Computed values

| formula | symmetry | system | theory | result |
|---|---|---|---|---|
| PdMo3 | Pm-3n | - | PBEsol+SOC | density of states within about 0.2 eV of the Fermi level 1.000 states/eV per atom |
| Fe2Pt3Ni | C2/m | - | DFT-LDA | density of states within about 0.2 eV of the Fermi level 0.995 states/eV per atom; spin polarisation near the Fermi level -48.04 %; largest spin moment on one atom 2.974 μB |
| Au5AgZn | P4/mmm | - | DFT (PBEsol) | density of states within about 0.2 eV of the Fermi level 0.263 states/eV per atom; shear modulus (Hill average) 23.67 GPa; Young's modulus (Hill average) 67.19 GPa; elastic constant C11 161.5 GPa; elastic constant C12 133.4 GPa; elastic constant C13 130.5 GPa |
| Sn2CuSb | R-3m | lattice fixed to that of AuSn2Sb | hybrid DFT (HSE06) | density of states within about 0.2 eV of the Fermi level 0.471 states/eV per atom; mean Fermi velocity 9.452 10⁵ m/s |